Within DFT-PBEsol, Mg3Ga2O6 (No. 160) (-2.4% biaxial strain parallel to (0001), zero out-of-plane strain) is found to have a computed smallest direct gap of 2.980 eV. Within DFT-HSE06, Cd2Hg3ZnS6 (P3m1) is found to have a computed smallest direct gap of 1.150 eV and a hole mass (harmonic mean over directions) of 0.338 m_e.